Simulation summary

CuInSn2O6 (R3) by r2SCAN → unit cell volume (hexagonal axes, Z = 3) 372.7 Å³
YNi2P2 (P4/nmm) by SevenNet-l3i5 (machine-learned potential) → unit cell volume 142.0 Å³, number of formula units Z 2